Simulation summary

According to GGA-PBEsol, InS (space group Cm, #8) has a cell volume V (64 atoms) of 1681 Å³. At the r²SCAN level, GaAu2Mg (space group Fm-3m, #225) shows a unit cell volume (Z = 4) of 271.2 Å³. According to HSE, AlZn3Cu4 (space group I4/mmm, #139) has a unit cell volume (Z = 2) of 208.5 Å³. At the r²SCAN level, LaCuSi (space group P63/mmc) shows a unit-cell volume of 129.1 Å³ and a number of formula units Z of 2. According to r²SCAN, SnSi4C5 (space group R3m, #160) has a cell volume V (hexagonal axes) of 342.4 Å³ and a number of formula units Z of 3. According to GGA-PBE, Si4C3Ge (space group Cm) has a unit cell volume of 205.3 Å³, a number of formula units Z of 2 and a volume per atom of 12.83 Å³. According to GGA-PBEsol, CPb3 (space group Pm) has a volume of the unit cell of 342.6 Å³, a number of atoms in the cell of 12 and a volume per atom of 28.55 Å³. At the SCAN level, Ba2Zr2O5 (space group P4/mmm) shows a cell volume (Z = 1) of 146.1 Å³ and a volume per atom of 16.24 Å³. At the r²SCAN level, chalcopyrite SnZnAs2 shows a volume of the conventional unit cell of 405.0 Å³ and a number of formula units Z of 4. According to r2SCAN+U, BaMoSbO6 (space group P312) has a volume of the conventional unit cell of 140.8 Å³ and a number of atoms in the cell of 9. At the SevenNet-0+D3(BJ) (machine-learned potential) level, W2MoS6 (space group Cm, #8) shows a unit-cell volume of 311.5 Å³, a number of formula units Z of 2 and a volume per atom of 17.31 Å³. At the r²SCAN level, TaNd3O7 (space group Cmcm, #63) shows a cell volume (Z = 4) of 631.8 Å³.